Calculated properties

formula; space group; case; theory; remark; result; observed
orthorhombic Zr4Ba4O11; Amm2; -; WC; -; density of states within about 0.4 eV of the Fermi level 0.154 states/eV per atom; -
rhombohedral Hf3ScCa4As8; R-3m; -; r²SCAN; -; states at Fermi level with spin-orbit coupling 0.17 per eV per atom; -
pyrite-type OsO2; -; -; r²SCAN; -; "shear modulus 170 GPa; Young's modulus 438 GPa; Poisson ratio 0.29; density 12.7 g/cm³; hydrostatic bulk modulus 341 GPa; universal anisotropy index 0.14"; OsO2 (tetragonal, P42/mnm): density 11.37 g/cm³ (294 K)
monoclinic CeLi2Se3; C2/m; -; r²SCAN; -; volume 23.1 Å³ per atom; -
monoclinic AlGa2Zr2; C2/m; -; r²SCAN; -; states at the Fermi level 0.41 per eV per atom; -
monoclinic Sn2BaO3; C2; -; r²SCAN; -; "hole mass (at 9° from the normal to the ab plane) 1.4 m_e; hole mass (at 9° from a) 4.0 m_e; hole mass (along b) 6.6 m_e"; -
(11-20)-oriented hexagonal MoMn3CoN5 surface; P63mc; -; learned potential, on a structure that it relaxed and DFT didn't; -; adsorption energy of H by a learned potential, on a structure that it relaxed and DFT didn't -0.95 eV; -
Cu2SiSeS2; Imm2; P on Si's site, in the growth that favours it most; r2SCAN with HSE06 band edges; -; formation energy with Fermi level in mid gap 1.94 eV; -
(001)-oriented tetragonal Al2MgTe4 surface; I-42m; -; r2SCAN+rVV10; may be polar; surface energy 0.75 J/m²; -
tetragonal In3Ni2Co; P4/mmm; -; r²SCAN; -; "transverse speed of sound in a polycrystal 2.336 km/s; elastic Debye temperature 314.0 K"; -
orthorhombic ZrCrLiS4; Imma; -; HSE; -; theoretical band gap 1.91 eV; -
tetragonal Au2Cs3I7; I4/mmm; -; r2SCAN+rVV10; -; "interband ε2 (0.5 eV) 4.5; interband ε2 (0.75 eV) 2.9; interband ε2 (1 eV) 3.4; interband ε2 (1.25 eV) 5.3; interband ε2 (1.5 eV) 5.7; interband ε2 (2 eV) 3.4"; -
orthorhombic AuLiNa2Se2; Ibam; -; r²SCAN; -; "theoretical least direct gap 2.98 eV; theoretical band gap with spin-orbit coupling 2.47 eV"; -
rhombohedral YTlSe2; R-3m; -; r2SCAN and r2SCAN+rVV10; -; highest polar longitudinal frequency 232 cm-1; -
monoclinic OsFeO4; P2/c; -; r2SCAN+U; -; "magnetisation 0.37 T; lead of parallel spins over the best other order -348 meV per magnetic atom"; -
orthorhombic Ag2BaSnS4 (001)/orthorhombic ScAlN2 (110) [wurtzite (10-10)] interface; -; -; r2SCAN+rVV10 with HSE06 band edges; -; "valence offset (film less substrate) 1.02 eV; conduction offset (film less substrate) -1.87 eV"; -
(10-10)-oriented hexagonal BiCuYb surface; P63mc; film 4.0 angstroms in thickness; r²SCAN; doubtful; surface ionization energy 3.54 eV; -
triclinic C10H20N2O3; P1; -; HSE; -; theoretical band gap 6.53 eV; -
NbMnPd6; P4/mmm; -; r²SCAN; -; "wavelength (dip in reflectance) 420 nm; reflectance (dip in reflectance) 61 %"; -
cubic CeKFr2F6; Fm-3m; -; r2SCAN+U; -; "electrons per atom (filled shells, K 3p) 6.0; band centre from the valence band top (filled shells, K 3p) -13.60 eV; electrons per atom (filled shells, Ce 5d) 1.0; band centre from the valence band top (filled shells, Ce 5d) -6.05 eV; electrons per atom (filled shells, Ce 4f) 1.2; band centre from the valence band top (filled shells, Ce 4f) -0.53 eV"; -
monoclinic Ta2Ti3C4; C2/m; -; the bands' velocities (r2SCAN, with PBEsol's spin-orbit correction); -; plasma energy in r2SCAN, with any correction for spin-orbit coupling 2.89 eV; -
monoclinic OsSr2N2; C2/m; -; r²SCAN; -; "nearest neighbours (Os–N) 1.86 Å; nearest neighbours (Sr–N) 2.53 Å"; -
trigonal ordered Cd0.375Zn0.625O; P3m1; -; r2SCAN+rVV10; -; theoretical gap between filled and empty levels 0.000 eV; -
R3m ZrCl2(0001) on P41212 SiO2(101); -; -; r2SCAN+rVV10 with HSE06 band edges; -; "valence offset (film less substrate) 4.33 eV; conduction offset (film less substrate) -1.85 eV"; -